First-principles data

Q: What does r2SCAN+rVV10 give for melt-quenched amorphous In0.39Sn0.39Ge0.22O1.805 (remark: a learned potential made the glass)?
A: The harmonic heat capacity (500 K) is 0.458 J/(g K) and the harmonic heat capacity (600 K) is 0.474 J/(g K).

Task: estimate the r2SCAN+rVV10 result for melt-quenched amorphous Zn0.5In0.39Sn0.11O1.305 (remark: a learned potential made the glass).
Answer: harmonic heat capacity (100 K) 0.193 J/(g K), harmonic heat capacity (150 K) 0.275 J/(g K), harmonic heat capacity (200 K) 0.337 J/(g K), harmonic heat capacity (250 K) 0.381 J/(g K), harmonic heat capacity (300 K) 0.412 J/(g K) and harmonic heat capacity (400 K) 0.451 J/(g K)